At the a hydrogen-like model (on r2SCAN's band mass) level, a H interstitial defect in HgCd4S5 in R3m (remark: a hydrogen-like estimate) shows a defect's donor level, below the conduction-band bottom of 0.01 eV and a defect's deepest level, from the nearer band edge of 0.01 eV.

At the r2SCAN, against HSE06's band edges level, a F interstitial defect in Ti2SnO6 in P-31m shows a defect's donor level, below the conduction-band bottom of 1.42 eV, a defect's deepest level, from the nearer band edge of 1.42 eV and a defect's acceptor level, above the valence-band top of 2.05 eV.

At the r2SCAN, against HSE06's band edges level, an Ar interstitial defect in chalcopyrite zinc silicon nitride shows a defect's donor level, below the conduction-band bottom of 2.43 eV and a defect's deepest level, from the nearer band edge of 2.16 eV.